According to HSE06, Ba2CuZn2As3 [P63/mmc] has a calculated smallest direct band-gap energy E<sub>g</sub>,dir of 0.49 eV, a crystallographic density D<sub>x</sub> of 5.82 g/cm^3 and a formation energy with respect to competing phases of 15 meV per atom.
According to HSE06, tetragonal Al<sub>2</sub>Te<sub>5</sub> [#87] has a calculated smallest direct band-gap energy E<sub>g</sub>,dir of 2.01 eV and a bandgap calculated with spin–orbit coupling (SOC) of 1.59 eV.
According to HSE06, Ca2RhNbO6 [P21/c] has a calculated smallest direct band-gap energy E<sub>g</sub>,dir of 2.71 eV.
At the GGA-PBE level, hexagonal LaSc<sub>3</sub>O<sub>6</sub> [#176] shows a calculated smallest direct band-gap energy E<sub>g</sub>,dir of 3.40 eV.
According to HSE06, tetragonal Rb<sub>2</sub>MnF<sub>5</sub> [#123] has a calculated smallest direct band-gap energy E<sub>g</sub>,dir of 4.11 eV and a crystallographic density D<sub>x</sub> of 3.39 g/cm^3.
According to HSE06, hexagonal Rb<sub>3</sub>Bi [#194] has a calculated smallest direct band-gap energy E<sub>g</sub>,dir of 0.33 eV and a crystallographic density D<sub>x</sub> of 3.70 g/cm^3. Measurements on Rb3Bi (cubic, Fm-3m) find a density of 4.27 g/cm³ (X-ray density).
According to HSE06, orthorhombic magnesium nickel hydride [#44] has a calculated smallest direct band-gap energy E<sub>g</sub>,dir of 2.81 eV. In the lab, Mg2NiH4 (low-temperature monoclinic, C2/c) shows a band gap of 1.68 eV (powder, resistivity and reflection).
According to HSE06, monoclinic ScHf<sub>2</sub>TiN<sub>5</sub> [#8] has a calculated smallest direct band-gap energy E<sub>g</sub>,dir of 3.17 eV.